Simulation summary

We ran r2SCAN with HSE06 band edges on As vacancy in CaZn2As2 (space group P-3m1) and found that its unpaired electron count at charge +1 is 0.00, its unpaired electron count at charge 0 is 1 and its unpaired electron count at charge -1 is 0.00.
When MgSb₄Se₇ (space group P3̄m1, No. 164) is calculated with r2SCAN+rVV10 and r2SCAN, the α_e is 0.509, the stabilisation energy of the electron polaron is 11 meV, the e⁻ polaron eff. mass is 0.20 mₑ, the hole Fröhlich coupling constant is 0.648, the hole polaron binding energy is 14 meV and the hole polaron effective mass is 0.34 mₑ.
When WMnPt14 (space group P4/mmm) is calculated with r²SCAN, the heat of formation is -0.23 eV/atom.
When Rb2HgZn2GeTe6 (space group C2/c) is calculated with HSE, the calculated direct band gap is 0.84 eV.
We ran r2SCAN+rVV10 on zirconium nitride (100) (Fm3̄m) with a bismuth ruthenate (100) (Fd3̄m) overlayer and found that its separation work is 2.80 J/m^2 and its minimum atom–atom distance between film and substrate is 1.91 Å.
When vanadium diffusing interstitially in Al₂O₃ (space group C2/m, No. 12) (θ-phase, +2 charge state, unpaired electrons: 3) is calculated with r²SCAN (remark: r2SCAN's barrier changed by +0.36 eV from the smaller supercell to the larger, so it may not be converged in the cell's size; By the program's test, r2SCAN's top is a crossing of two electronic states, and not a smooth saddle), the migration barrier height along [0 1 0] is 0.77 eV, the (2 0 1̄) in-plane migration barrier (upper bound) is 1.52 eV and the E_m (3D, upper bound) is 1.68 eV.
We ran r²SCAN on Sr2MgRhO6 (space group I4/m) (remark: without LO-TO splitting) and found that its ω_max(Γ) is 744 cm^-1.
When holes in wurtzite BeO (space group P63mc) is calculated with r2SCAN + SOC, the Seebeck coefficient at 300 K and a carrier concentration of 1e+18 cm⁻³ is 633 uV/K, the Seebeck coefficient at 300 K and a carrier concentration of 1e+19 cm⁻³ is 437 uV/K, the Seebeck coefficient at 300 K and a carrier concentration of 1e+20 cm⁻³ is 256 uV/K and the Seebeck coefficient at 300 K and a carrier concentration of 1e+21 cm⁻³ is 115 uV/K.